Simulation summary

[BEEF-vdW, with its ensemble's spread] Th3N4 (thorium(IV) nitride) (No. 166): formation energy = -1.59 eV/atom [observed: formation enthalpy = -1298 kJ/mol (298 K)]